Simulation summary

W3Ta (R-3m), on the lattice of W3Fe / PET-OMat-S (machine-learned potential) / frequency of the highest optical mode at Γ in the computed cell: 236.5 cm-1
Al2PtTa (#65) / PET-OMat-S (machine-learned potential) / frequency of the highest optical mode at Γ in the computed cell: 324.8 cm-1
AlIn3NP2As (Pm) / MACE-MPA-0 (machine-learned potential) / frequency of the highest optical mode at Γ in the computed cell: 476.8 cm-1 / enthalpy of mixing ΔH_mix from the Pm end members Al4NP2As and In4NP2As: 56.39 meV atom⁻¹
ordered AgSe0.5S0.5 (#8) / PET-OMat-S (machine-learned potential) / frequency of the highest optical mode at Γ in the computed cell: 265.6 cm-1 / enthalpy of mixing ΔH_mix from the C2/m end members AgSe and AgS: 0.285 meV atom⁻¹